DFT results

When Ag0.5In0.5ZnS2 (alloy) is measured, the optical gap is 1.95 eV (solid solution of ZnS and AgInS2). AgZn2InS4 (Pc) was studied in hybrid DFT (HSE06), where its theoretical band gap equals 2.25 eV.

TaWTe4 (C2/m) was studied in r²SCAN+rVV10, where its theoretical band gap equals 0.00 eV.

Cs2TeSe2S2 (C2/m) was studied in r²SCAN+rVV10, where its theoretical band gap equals 1.32 eV.

Within hybrid DFT (HSE06), KSrP (P4/nmm) is found to have a theoretical band gap of 1.77 eV.

Within GW (G₀W₀@r²SCAN), tantalum oxyphosphate (Pna2_1) (start: r²SCAN) is found to have a theoretical band gap of 5.48 eV.

ZrTiGe (I4/mmm) was studied in DFT (r2SCAN), where its theoretical band gap equals 0.00 eV.

Ca2AlTaO6 (P21/c) was studied in DD-r²SCANH with spin-orbit coupling, where its theoretical band gap equals 6.91 eV.

BaYAgTe3 (Cmcm) was studied in HSE06+D3, where its theoretical band gap equals 1.20 eV.